| Formula | Symmetry | Case | Functional | Remark | Result |
|---|---|---|---|---|---|
| LaO₉V₃ | P2₁/m, monoclinic | O 1s, reference: IrO2, in space group 136 | r²SCAN | - | binding energy relative to the valence band maximum 528.01 eV; shift in binding energy -1.99 eV; ΔBE (initial-state contribution) -3.15 eV; relaxation contribution to the binding energy shift 1.16 eV |
| AlGaSeTe₃Zn | P1, triclinic | n-type conduction | r²SCAN + spin-orbit coupling | - | thermopower at 600 K for a doping level of 1e+18 cm⁻³ -499 μV/K; thermopower at 600 K for a doping level of 1e+19 cm⁻³ -306 μV/K; thermopower at 600 K for a doping level of 1e+20 cm⁻³ -149 μV/K; thermopower at 600 K for a doping level of 1e+21 cm⁻³ -73 μV/K |
| GaAlSb2 | I-42d | - | r²SCAN+rVV10 | - | energy offset between the first and second valence bands 0.00 eV |
| F₆GaLiPb | P312, trigonal | - | r²SCAN | - | energy offset between the first and second valence bands 1.65 eV |
| baddeleyite-type hafnium(IV) oxide | - | Y-for-Hf substitution adjacent to a Lu-for-Hf substitution (Y_Hf–Lu_Hf) | HSE06 | shallow levels aren't counted | minimum stable charge -2 e |
| CoPt₃ | P4/nmm, tetragonal | - | HSE06 | - | N(E) within ~0.2 eV of EF 0.677 states/eV per atom; DOS spin polarization near EF -54.06 % |
| LaNiO₂ | P4/mmm, tetragonal | - | MS2 | - | isotropic modulus of rigidity 74.4 GPa; E_iso 193 GPa; Poisson's ratio (polycrystalline average) 0.300; second-order elastic constant C11 326 GPa; second-order elastic constant C12 144 GPa; second-order elastic constant C13 74.3 GPa |
| As₃GeTe₃Y₈ | R3̄m, rhombohedral | - | r²SCAN+rVV10 | - | Y-4d N(EF) per eV per Y atom 0.67; Ge-4s N(EF) per eV per Ge atom 0.004; Ge-4p N(EF) per eV per Ge atom 0.039; As-4s N(EF) per eV per As atom 0.003; As-4p N(EF) per eV per As atom 0.062; Te-5s N(EF) per eV per Te atom 0.003 |